Simulation summary

| compound | space group | system | functional | median velocity of phonons carrying heat along the worst-conducting direction [km s⁻¹] | median τ of heat-carrying phonons along the direction of lowest κ [ps] |
|---|---|---|---|---|---|
| monoclinic CaCu(SeO$_{3}$)$_{2}$ | C2/c | temperature: 600 K | r2SCAN meta-GGA | 1.5 | 3.1 |